{"formula": "monoclinic AlPSe3", "sg": "C2/m, No. 12", "xc": "PBEsol+D3", "remark": "doubtful: it includes the strain energy of another functional's geometry", "formation enthalpy [eV per atom]": -0.34}
{"formula": "B11 TiAu", "case": "substitutional cadmium impurity at the titanium site (CdTi), 1 of 16 replaced", "xc": "DFT-PBEsol", "density of states N(E) averaged over approximately EF ± 0.4 eV [states/eV per atom]": 0.691}
{"formula": "tetragonal Sr2MnRuO6", "sg": "I4/m, No. 87", "xc": "r2SCAN+U", "bulk modulus B0 [GPa]": 157}
{"formula": "triclinic V3O4F2", "sg": "P-1, No. 2", "xc": "DFT-HSE06", "largest sphere-integrated V moment magnitude [μB]": 1.53}
{"formula": "trigonal Zr2Ir12Si7", "sg": "P-3, No. 147", "xc": "DFT-r2SCAN", "absorptive part ε2 of the interband dielectric function averaged from 800 to 2500 nm": 32}
{"formula": "monoclinic cerium(III) vanadium(III) oxide", "sg": "P2_1/c, No. 14", "xc": "r2SCAN+U shifted to the HSE06 gap", "long-wavelength refractive index": 2.23, "optical dielectric constant": 4.96, "real refractive index (589 nm)": 2.32, "birefringence Δn at long wavelengths": 0.186, "birefringence Δn at 589 nm": 0.280, "optical absorption edge at 1 μm⁻¹ (direct transitions only) [eV]": 2.75}
{"formula": "orthorhombic zinc metavanadate", "sg": "Pbcn, No. 60", "case": "interstitial vanadium", "xc": "r2SCAN with HSE06 band edges", "remark": "further charges may be stable", "charge-state transition level (+/0) referenced to the VBM [eV]": 2.67, "charge-state transition level (+/0) under the CBM [eV]": 0.84}
{"formula": "monoclinic K3Ho(PO4)2", "sg": "P2_1/m, No. 11", "xc": "DFT-r2SCAN", "stiffness matrix element C11 [GPa]": 95.2, "stiffness matrix element C12 [GPa]": 22.9, "stiffness matrix element C13 [GPa]": 33.3, "stiffness matrix element C22 [GPa]": 128, "stiffness matrix element C23 [GPa]": 43.9, "stiffness matrix element C33 [GPa]": 157}